Simulation summary

[r²SCAN+rVV10] tetragonal TiAl (001) grown on orthorhombic FeSe2 (101): shortest interatomic distance across the interface = 2.39 Å, dipole-induced potential shift at the interface = 0.09 eV
[r²SCAN+rVV10] tetragonal NbAs (001) grown on cubic Nb3Sn (100), lattice match 3: shortest interatomic distance across the interface = 2.62 Å
[r²SCAN+rVV10] rhombohedral Ti8C5 (0001) grown on hexagonal MoTe2 (0001): shortest interatomic distance across the interface = 2.80 Å, dipole-induced potential shift at the interface = 0.41 eV
[r²SCAN+rVV10] P63/mmc Ti3Al(0001) on Fd-3m CoCr2O4(111): shortest interatomic distance across the interface = 1.93 Å, dipole-induced potential shift at the interface = 0.14 eV